{"compound": "InCuCs2I6", "space_group": "Fm-3m", "method": "PET-MAD-S 1.6 (machine-learned potential)", "unit cell volume (Z = 4) [Å³]": 1580, "volume per atom [Å³]": 39.50}
{"compound": "wurtzite CdS", "method": "GGA-PBE", "unit cell volume (Z = 2) [Å³]": 104.7, "volume per atom [Å³]": 26.18}
{"compound": "YC7", "space_group": "C2/m", "method": "r2SCAN+D4", "unit cell volume [Å³]": 325.4, "number of atoms in the cell": 32, "volume per atom [Å³]": 10.17}
{"compound": "SrPbO2", "space_group": "P21/m", "method": "r2SCAN+rVV10", "unit cell volume [Å³]": 153.8, "number of atoms in the cell": 8, "volume per atom [Å³]": 19.23}